Calculated properties

Task: estimate the r2SCAN result for HfTi3C2Se2 in #156.
Answer: 11 component of the elastic stiffness tensor in Voigt notation 320 GPa, 12 component of the elastic stiffness tensor in Voigt notation 84.2 GPa, 13 component of the elastic stiffness tensor in Voigt notation 93.2 GPa, 33 component of the elastic stiffness tensor in Voigt notation 336 GPa, 44 component of the elastic stiffness tensor in Voigt notation 138 GPa and 14 component of the elastic stiffness tensor in Voigt notation -4.3 GPa

Task: estimate the r2SCAN result for Ba3Ta2O8 in #166.
Answer: 11 component of the elastic stiffness tensor in Voigt notation 98.9 GPa, 12 component of the elastic stiffness tensor in Voigt notation 43.8 GPa, 13 component of the elastic stiffness tensor in Voigt notation 61.4 GPa, 33 component of the elastic stiffness tensor in Voigt notation 183 GPa, 44 component of the elastic stiffness tensor in Voigt notation 23.4 GPa and 14 component of the elastic stiffness tensor in Voigt notation -5.0 GPa

Task: estimate the r2SCAN result for Hf6AlN in R-3.
Answer: 15 component of the elastic stiffness tensor in Voigt notation -19.8 GPa

Task: estimate the r2SCAN result for GeSe (germanium selenide) in #160.
Answer: 11 component of the elastic stiffness tensor in Voigt notation 96.0 GPa, 12 component of the elastic stiffness tensor in Voigt notation 27.7 GPa, 13 component of the elastic stiffness tensor in Voigt notation 22.7 GPa, 33 component of the elastic stiffness tensor in Voigt notation 22.8 GPa, 44 component of the elastic stiffness tensor in Voigt notation 28.3 GPa and 14 component of the elastic stiffness tensor in Voigt notation -18.5 GPa

Q: What does r2SCAN give for Au2Ga2Se3S in #5?
A: The 11 component of the elastic stiffness tensor in Voigt notation is 53.3 GPa, the 12 component of the elastic stiffness tensor in Voigt notation is 28.2 GPa, the 13 component of the elastic stiffness tensor in Voigt notation is 12.6 GPa, the 22 component of the elastic stiffness tensor in Voigt notation is 59.3 GPa, the 23 component of the elastic stiffness tensor in Voigt notation is 21.7 GPa and the 33 component of the elastic stiffness tensor in Voigt notation is 58.6 GPa.

Task: estimate the r2SCAN+rVV10 result for La6P2Te3Se in #12.
Answer: 11 component of the elastic stiffness tensor in Voigt notation 154 GPa, 12 component of the elastic stiffness tensor in Voigt notation 21.4 GPa, 13 component of the elastic stiffness tensor in Voigt notation 28.9 GPa, 22 component of the elastic stiffness tensor in Voigt notation 115 GPa, 23 component of the elastic stiffness tensor in Voigt notation 65.6 GPa and 33 component of the elastic stiffness tensor in Voigt notation 108 GPa

Task: estimate the r2SCAN result for Y3Au4Al2 in #38.
Answer: 44 component of the elastic stiffness tensor in Voigt notation 33.2 GPa, 55 component of the elastic stiffness tensor in Voigt notation 54.0 GPa and 66 component of the elastic stiffness tensor in Voigt notation 58.3 GPa

Q: What does r2SCAN+U give for CaLa2CrO6 in #2?
A: The 24 component of the elastic stiffness tensor in Voigt notation is -18.0 GPa, the 25 component of the elastic stiffness tensor in Voigt notation is -0.3 GPa, the 26 component of the elastic stiffness tensor in Voigt notation is -26.2 GPa, the 34 component of the elastic stiffness tensor in Voigt notation is -8.0 GPa, the 35 component of the elastic stiffness tensor in Voigt notation is -33.9 GPa and the 36 component of the elastic stiffness tensor in Voigt notation is -3.3 GPa.

Q: What does r2SCAN+U give for Cs2TlMoF6 in #225?
A: The 11 component of the elastic stiffness tensor in Voigt notation is 76.8 GPa, the 12 component of the elastic stiffness tensor in Voigt notation is 19.6 GPa and the 44 component of the elastic stiffness tensor in Voigt notation is 7.6 GPa.

Task: estimate the r2SCAN result for Ca3Fe2Ge4 in #12.
Answer: 11 component of the elastic stiffness tensor in Voigt notation 89.8 GPa, 12 component of the elastic stiffness tensor in Voigt notation 40.3 GPa, 13 component of the elastic stiffness tensor in Voigt notation 28.7 GPa, 22 component of the elastic stiffness tensor in Voigt notation 138 GPa, 23 component of the elastic stiffness tensor in Voigt notation 23.3 GPa and 33 component of the elastic stiffness tensor in Voigt notation 138 GPa

Q: What does r2SCAN give for TiCd in #129 (remark: elastically unstable)?
A: The 11 component of the elastic stiffness tensor in Voigt notation is 177 GPa, the 12 component of the elastic stiffness tensor in Voigt notation is 50.0 GPa, the 13 component of the elastic stiffness tensor in Voigt notation is 60.4 GPa, the 33 component of the elastic stiffness tensor in Voigt notation is 112 GPa, the 44 component of the elastic stiffness tensor in Voigt notation is 52.0 GPa and the 66 component of the elastic stiffness tensor in Voigt notation is -0.9 GPa.

Task: estimate the r2SCAN result for Pt9Sn2Sb in P4/mmm.
Answer: 11 component of the elastic stiffness tensor in Voigt notation 281 GPa, 12 component of the elastic stiffness tensor in Voigt notation 184 GPa, 13 component of the elastic stiffness tensor in Voigt notation 188 GPa, 33 component of the elastic stiffness tensor in Voigt notation 279 GPa, 44 component of the elastic stiffness tensor in Voigt notation 58.9 GPa and 66 component of the elastic stiffness tensor in Voigt notation 51.8 GPa

Task: estimate the r2SCAN+rVV10 result for Y8GeTe3Se3 in R-3m.
Answer: 11 component of the elastic stiffness tensor in Voigt notation 116 GPa, 12 component of the elastic stiffness tensor in Voigt notation 35.2 GPa, 13 component of the elastic stiffness tensor in Voigt notation 48.0 GPa, 33 component of the elastic stiffness tensor in Voigt notation 99.9 GPa, 44 component of the elastic stiffness tensor in Voigt notation 51.0 GPa and 14 component of the elastic stiffness tensor in Voigt notation -18.9 GPa

Task: estimate the r2SCAN result for La2TeF4 in #166.
Answer: 11 component of the elastic stiffness tensor in Voigt notation 168 GPa, 12 component of the elastic stiffness tensor in Voigt notation 80.0 GPa, 13 component of the elastic stiffness tensor in Voigt notation 42.3 GPa, 33 component of the elastic stiffness tensor in Voigt notation 159 GPa, 44 component of the elastic stiffness tensor in Voigt notation 34.5 GPa and 14 component of the elastic stiffness tensor in Voigt notation 9.9 GPa

Task: estimate the r2SCAN result for BaCr6S8 in R-3.
Answer: 11 component of the elastic stiffness tensor in Voigt notation 91.8 GPa, 12 component of the elastic stiffness tensor in Voigt notation 24.8 GPa, 13 component of the elastic stiffness tensor in Voigt notation 34.4 GPa, 33 component of the elastic stiffness tensor in Voigt notation 147 GPa, 44 component of the elastic stiffness tensor in Voigt notation 27.8 GPa and 14 component of the elastic stiffness tensor in Voigt notation 4.7 GPa

Q: What does r2SCAN give for Y3PtGa3Sn2 in #189?
A: The 11 component of the elastic stiffness tensor in Voigt notation is 90.8 GPa, the 12 component of the elastic stiffness tensor in Voigt notation is 70.7 GPa, the 13 component of the elastic stiffness tensor in Voigt notation is 49.9 GPa, the 33 component of the elastic stiffness tensor in Voigt notation is 154 GPa and the 44 component of the elastic stiffness tensor in Voigt notation is 52.9 GPa.

Task: estimate the r2SCAN result for Ca2In in #62.
Answer: 11 component of the elastic stiffness tensor in Voigt notation 42.6 GPa, 12 component of the elastic stiffness tensor in Voigt notation 18.7 GPa, 13 component of the elastic stiffness tensor in Voigt notation 13.0 GPa, 22 component of the elastic stiffness tensor in Voigt notation 65.4 GPa, 23 component of the elastic stiffness tensor in Voigt notation 21.1 GPa and 33 component of the elastic stiffness tensor in Voigt notation 60.8 GPa

Task: estimate the r2SCAN result for BaLa3Au4 in #6.
Answer: 11 component of the elastic stiffness tensor in Voigt notation 79.3 GPa, 12 component of the elastic stiffness tensor in Voigt notation 53.5 GPa, 13 component of the elastic stiffness tensor in Voigt notation 49.2 GPa, 22 component of the elastic stiffness tensor in Voigt notation 86.2 GPa, 23 component of the elastic stiffness tensor in Voigt notation 47.9 GPa and 33 component of the elastic stiffness tensor in Voigt notation 74.3 GPa

Task: estimate the r2SCAN result for MgRhSn in #129.
Answer: 11 component of the elastic stiffness tensor in Voigt notation 139 GPa, 12 component of the elastic stiffness tensor in Voigt notation 42.4 GPa, 13 component of the elastic stiffness tensor in Voigt notation 62.0 GPa, 33 component of the elastic stiffness tensor in Voigt notation 143 GPa, 44 component of the elastic stiffness tensor in Voigt notation 12.8 GPa and 66 component of the elastic stiffness tensor in Voigt notation 64.2 GPa

Q: What does r2SCAN give for CaSn(PO4)2 in C2/c?
A: The 46 component of the elastic stiffness tensor in Voigt notation is 16.9 GPa.

Task: estimate the r2SCAN result for VWNiIr in #47.
Answer: 44 component of the elastic stiffness tensor in Voigt notation 175 GPa, 55 component of the elastic stiffness tensor in Voigt notation 182 GPa and 66 component of the elastic stiffness tensor in Voigt notation 223 GPa

Task: estimate the r2SCAN+rVV10 result for Pr2BC in C2/m.
Answer: 44 component of the elastic stiffness tensor in Voigt notation 33.3 GPa, 55 component of the elastic stiffness tensor in Voigt notation 18.1 GPa, 66 component of the elastic stiffness tensor in Voigt notation 6.8 GPa, 15 component of the elastic stiffness tensor in Voigt notation -4.3 GPa, 25 component of the elastic stiffness tensor in Voigt notation -1.8 GPa and 35 component of the elastic stiffness tensor in Voigt notation 11.4 GPa

Q: What does r2SCAN give for Ag2MnCr2Se6 in C2/m?
A: The 11 component of the elastic stiffness tensor in Voigt notation is 117 GPa, the 12 component of the elastic stiffness tensor in Voigt notation is 33.6 GPa, the 13 component of the elastic stiffness tensor in Voigt notation is 45.3 GPa, the 22 component of the elastic stiffness tensor in Voigt notation is 98.4 GPa, the 23 component of the elastic stiffness tensor in Voigt notation is 26.3 GPa and the 33 component of the elastic stiffness tensor in Voigt notation is 78.4 GPa.

Task: estimate the r2SCAN result for SrCa2Au6 in #71 (remark: elastically unstable).
Answer: 11 component of the elastic stiffness tensor in Voigt notation 58.1 GPa, 12 component of the elastic stiffness tensor in Voigt notation 46.6 GPa, 13 component of the elastic stiffness tensor in Voigt notation 39.1 GPa, 22 component of the elastic stiffness tensor in Voigt notation 101 GPa, 23 component of the elastic stiffness tensor in Voigt notation 51.6 GPa and 33 component of the elastic stiffness tensor in Voigt notation 137 GPa

Q: What does r2SCAN give for Sc3Co2 in #12?
A: The 44 component of the elastic stiffness tensor in Voigt notation is 33.9 GPa, the 55 component of the elastic stiffness tensor in Voigt notation is 23.3 GPa, the 66 component of the elastic stiffness tensor in Voigt notation is 33.4 GPa, the 15 component of the elastic stiffness tensor in Voigt notation is 12.2 GPa, the 25 component of the elastic stiffness tensor in Voigt notation is 0.3 GPa and the 35 component of the elastic stiffness tensor in Voigt notation is 5.8 GPa.

Q: What does r2SCAN+rVV10 give for C38H24Co2N6O10 in #2?
A: The 24 component of the elastic stiffness tensor in Voigt notation is -10.2 GPa, the 25 component of the elastic stiffness tensor in Voigt notation is 4.4 GPa, the 26 component of the elastic stiffness tensor in Voigt notation is 11.9 GPa, the 34 component of the elastic stiffness tensor in Voigt notation is 7.6 GPa, the 35 component of the elastic stiffness tensor in Voigt notation is 37.4 GPa and the 36 component of the elastic stiffness tensor in Voigt notation is 12.5 GPa.

Q: What does r2SCAN give for TmMn6Ga2Sn4 in P6/mmm?
A: The 11 component of the elastic stiffness tensor in Voigt notation is 128 GPa, the 12 component of the elastic stiffness tensor in Voigt notation is 21.5 GPa, the 13 component of the elastic stiffness tensor in Voigt notation is 36.8 GPa, the 33 component of the elastic stiffness tensor in Voigt notation is 183 GPa and the 44 component of the elastic stiffness tensor in Voigt notation is 54.1 GPa.

Task: estimate the r2SCAN result for NbRuAs in F-43m.
Answer: 11 component of the elastic stiffness tensor in Voigt notation 279 GPa, 12 component of the elastic stiffness tensor in Voigt notation 158 GPa and 44 component of the elastic stiffness tensor in Voigt notation 84.6 GPa

Task: estimate the r2SCAN result for Sc5Rh4Ga in #123.
Answer: 11 component of the elastic stiffness tensor in Voigt notation 215 GPa, 12 component of the elastic stiffness tensor in Voigt notation 93.7 GPa, 13 component of the elastic stiffness tensor in Voigt notation 97.7 GPa, 33 component of the elastic stiffness tensor in Voigt notation 184 GPa, 44 component of the elastic stiffness tensor in Voigt notation 60.0 GPa and 66 component of the elastic stiffness tensor in Voigt notation 60.3 GPa

Q: What does r2SCAN give for CaBi2TiO6 in R3?
A: The 11 component of the elastic stiffness tensor in Voigt notation is 166 GPa, the 12 component of the elastic stiffness tensor in Voigt notation is 125 GPa, the 13 component of the elastic stiffness tensor in Voigt notation is 36.7 GPa, the 33 component of the elastic stiffness tensor in Voigt notation is 93.2 GPa, the 44 component of the elastic stiffness tensor in Voigt notation is 30.4 GPa and the 14 component of the elastic stiffness tensor in Voigt notation is 6.4 GPa.

Q: What does r2SCAN give for Na2Mn2S3 in #15?
A: The 46 component of the elastic stiffness tensor in Voigt notation is -0.1 GPa.

Q: What does r2SCAN give for La3Au4In7 in #12?
A: The 44 component of the elastic stiffness tensor in Voigt notation is 42.4 GPa, the 55 component of the elastic stiffness tensor in Voigt notation is 29.2 GPa, the 66 component of the elastic stiffness tensor in Voigt notation is 32.8 GPa, the 15 component of the elastic stiffness tensor in Voigt notation is 2.4 GPa, the 25 component of the elastic stiffness tensor in Voigt notation is -9.1 GPa and the 35 component of the elastic stiffness tensor in Voigt notation is 4.1 GPa.